Simulation summary

Crystal  Symmetry  Method  Frequency ω of the strongest infrared-active mode [cm^-1]  I_IR of the strongest band [km/mol]  Total intensity of the IR-active modes [km/mol]  ω_LO,max [cm^-1]
monoclinic lithium niobium oxide (LiNb₃O₈)  P2₁/c  r2SCAN  569  2647  20420  910
Na2Ba2UO2S4  P-1  r2SCAN  680  1289  4582  727
LiBaPO4  P31c  r2SCAN  1029  831  3990  1112
orthorhombic Ag₄Ba₄Si₂Te₉  Pbam  r2SCAN+rVV10 and r2SCAN  347  386  2406  374
triclinic NiW₃P₆O₂₄  P1  r2SCAN+U and HSE06  832  7427  47045  1322
tetragonal barium hafnium titanium nitride (Ba₂HfTiN₄)  P4mm  r2SCAN  355  8270  13155  825
Li(H2SeO3)(HSeO3)  Pc  r2SCAN  2581  5463  15385  3276
rhombohedral strontium indium tin oxide (SrIn₂SnO₆)  R3̄  r2SCAN  411  3076  5721  595
CsTbS2  P63/mmc  r2SCAN+rVV10 and r2SCAN  174  1111  1443  292
rhombohedral Rb₂TiI₆O₁₈  R3̄  r2SCAN  628  9364  25267  833
tetragonal AlAg₂BSe₄  I4̄  r2SCAN  537  852  2262  554
cubic Sr₄GeP₄  P4̄3n  r2SCAN+rVV10 and r2SCAN  213  1006  4420  359
monoclinic Al₁₀Si₂O₁₉  Pm  r2SCAN  841  1616  22366  1260
orthorhombic cesium thallium chloride (Cs₂TlCl₅)  Pnma  r2SCAN+rVV10 and r2SCAN  76  166  952  279